Computed values

Task: estimate the r2SCAN+rVV10 result for Ga2Te2S in Imm2.
Answer: bulk modulus 31 GPa

Task: estimate the r2SCAN meta-GGA result for YMgB14 in Imma.
Answer: interband part of Im ε(ω) at a photon energy of 3 eV 4.6 and interband part of Im ε(ω) at a photon energy of 5 eV 9.6